Simulation summary

According to r2SCAN, HfZrH2 in No. 47 has a unit cell volume (4 atoms) of 50.96 Å³ and a volume per atom of 12.74 Å³.
According to SevenNet-l3i5 (machine-learned potential), LaYTa2O8 in No. 5 has a unit cell volume (Z = 2) of 320.5 Å³.
At the r2SCAN+U level, MgFeF5 in No. 14 shows a unit cell volume of 340.5 Å³ and a number of formula units Z of 4.
According to r2SCAN, LaMoN3 in No. 26 has a unit cell volume of 133.9 Å³, a number of formula units Z of 2 and a volume per atom of 13.39 Å³.
At the r2SCAN level, ZrMnGe in No. 139 shows a unit cell volume (Z = 4) of 208.0 Å³.
At the r2SCAN level, InAl3BP5 in No. 160 shows a unit cell volume (hexagonal axes) of 593.0 Å³ and a number of atoms in the cell of 30.
At the r2SCAN+rVV10 level, Sc3MgPtP5 in R3m shows a unit cell volume (hexagonal axes) of 542.1 Å³ and a number of atoms in the cell of 30.
At the PBEsol level, MgFe6Ga6 in No. 191 shows a unit cell volume of 173.5 Å³, a number of atoms in the cell of 13 and a volume per atom of 13.35 Å³.
At the PBE level, BeHgS2 in No. 160 shows a unit cell volume (hexagonal axes) of 241.0 Å³, a number of formula units Z of 3 and a volume per atom of 20.08 Å³.
According to r2SCAN, Li7CuF9 in No. 8 has a unit cell volume (34 atoms) of 303.3 Å³ and a volume per atom of 8.920 Å³.
According to r2SCAN, Ca2AlRhO6 in No. 12 has a unit cell volume of 213.8 Å³, a number of formula units Z of 2 and a volume per atom of 10.69 Å³.
At the PET-OMat-S (machine-learned potential) level, InGa2N3 in No. 36 shows a unit cell volume (Z = 4) of 312.9 Å³.
At the r2SCAN+rVV10 level, MgGa2SiN4 in No. 31 shows a unit cell volume (Z = 2) of 174.7 Å³.
At the rev-vdW-DF2 level, Y2Se3Br in Immm shows a unit cell volume (24 atoms) of 669.4 Å³.
According to PBE, MnS3 in Im-3 has a unit cell volume of 494.4 Å³ and a number of formula units Z of 8.
According to PET-OMat-S (machine-learned potential), MnFeZnAl in No. 47 has a unit cell volume (Z = 1) of 51.88 Å³.
According to r2SCAN, Ti5Al2CN2 in No. 166 has a unit cell volume (hexagonal axes, Z = 3) of 379.5 Å³.
At the HISS+SOC level, Rb2Na2HfS4 in No. 21 shows a unit cell volume (18 atoms) of 602.6 Å³.
According to PBEsol, AgCs2GaF6 in P-3m1 has a unit cell volume (Z = 1) of 202.7 Å³.
According to r2SCAN, Ca2Ir3Al9 in No. 63 has a unit cell volume (Z = 4) of 943.6 Å³.
At the rigid-ion Morse (force field) level, SnSi2O6 in C222 shows a unit cell volume (Z = 2) of 302.5 Å³.
According to r2SCAN+rVV10, ScInTe2 in No. 166 has a unit cell volume (hexagonal axes) of 361.3 Å³ and a number of formula units Z of 3.
According to r2SCAN+rVV10, NaInI2 in No. 166 has a unit cell volume (hexagonal axes) of 443.8 Å³ and a number of formula units Z of 3.
According to r2SCAN+rVV10, InHBr2 in No. 194 has a unit cell volume (Z = 2) of 167.1 Å³.